formula, space group, functional, remark, result
HfSi6C7, Imm2, hybrid DFT (HSE06), -, unit cell volume 307.0 Å³; number of atoms in the cell 28; volume per atom 10.96 Å³
Ti-Cu-Al compound Ti2CuAl3, P63/mmc, EAM (force field), doubtful: it relaxed to a cell whose proportions differ from the given one's by over 8%, unit cell volume 193.2 Å³; number of formula units Z 2; volume per atom 16.10 Å³
4H-SiC, P63mc, PET-OMAD-S+D3(BJ) (machine-learned potential), -, unit cell volume 81.35 Å³; number of formula units Z 4
Fe2CuNi5, Pmmm, DFT (PBE), -, unit cell volume (Z = 1) 90.21 Å³
H4B2O4, P21/c, HSEsol, -, unit cell volume 380.0 Å³; number of formula units Z 4
lanthanum phosphide LaP2, Cc, DFT (r2SCAN), -, unit cell volume 1117 Å³; number of formula units Z 16; volume per atom 23.27 Å³
huntite-type LaFe3B4O12, -, SevenNet-0 (machine-learned potential), not the ground state, "unit cell volume (hexagonal axes, 60 atoms) 634.3 Å³"
lead hafnium titanium oxide Pb2HfTiO6, Pmm2, DFT (PBE), -, unit cell volume 138.4 Å³; number of formula units Z 1
Ge5Si2C, P3m1, GFN1-xTB (tight binding), -, unit cell volume (8 atoms) 167.3 Å³
tungsten silicide WSi, P-6m2, DFT (r2SCAN), -, unit cell volume 29.66 Å³; number of formula units Z 1
Cs-K-Bi compound CsK2Bi, Immm, DFT (r2SCAN), -, unit cell volume 339.5 Å³; number of atoms in the cell 8
Co-Pt compound CoPt, Cmcm, DFT (r2SCAN), -, unit cell volume 106.6 Å³; number of formula units Z 4; volume per atom 13.33 Å³
Zr3Ir2Si4, C2/m, PET-OMat-S (machine-learned potential), -, unit cell volume 299.3 Å³; number of atoms in the cell 18
tantalum germanide Ta4Ge, P2, DFT (r2SCAN), -, unit cell volume (65 atoms) 1140 Å³
Rb2Ca2AsSb, P4mm, hybrid DFT (HSE06), -, unit cell volume 230.0 Å³; number of formula units Z 1
yttrium titanium indium nitride Y2TiInN, P4/mmm, SevenNet-0 (machine-learned potential), -, unit cell volume (Z = 1) 100.3 Å³
indium telluride In2Te3, Imm2, HSE06+D3, -, unit cell volume (10 atoms) 339.4 Å³
NaNbOBr4, P1, r²SCAN+rVV10, -, unit cell volume (7 atoms) 186.1 Å³; volume per atom 26.58 Å³
Ta5C3N3, P-31m, DFT (r2SCAN), -, unit cell volume (Z = 2) 254.8 Å³; volume per atom 11.58 Å³
BaYbB2O6, R-3, DFT (r2SCAN), -, unit cell volume (hexagonal axes) 418.1 Å³; number of formula units Z 3
Ti3Rh2Pd, P4/mmm, DFT (PBEsol), -, unit cell volume (Z = 1) 88.06 Å³
Pt-Ag-Au compound Pt2AgAu3, Cmcm, r²SCAN+rVV10, -, unit cell volume 393.6 Å³; number of formula units Z 4
zirconium indium carbide Zr2InC, R3m, HSEsol, -, unit cell volume (hexagonal axes) 214.2 Å³; number of formula units Z 3
hafnium antimonide Hf2Sb, I4/mmm, DFT (PBEsol), -, unit cell volume 126.6 Å³; number of atoms in the cell 6
KAgSiO3, C2/c, DFT (PBEsol), -, unit cell volume (Z = 4) 337.7 Å³
Co-Pt-Cu compound CoPt2Cu, R-3m, DFT (r2SCAN), -, unit cell volume (hexagonal axes) 162.6 Å³; number of atoms in the cell 12; volume per atom 13.55 Å³
Sr-Ca-Ag-Zn compound Sr5CaAg4Zn2, C2/m, hybrid DFT (HSE06), -, unit cell volume 723.6 Å³; number of formula units Z 2
Ga3AlP3Sb, Cm, DFT (LDA), -, unit cell volume 345.8 Å³; number of formula units Z 2
Cu-Ag-Zn compound Cu2AgZn8, C2/m, DFT (r2SCAN), -, unit cell volume 300.5 Å³; number of atoms in the cell 22
WZ AlAs, -, PET-OMat-S (machine-learned potential), -, unit cell volume (4 atoms) 94.23 Å³
chromium copper nitride Cr3CuN, Pm-3m, DFT (PBE), -, unit cell volume (Z = 1) 54.17 Å³
cubic Rb2Se, -, optB88-vdW, -, unit cell volume 520.8 Å³; number of formula units Z 4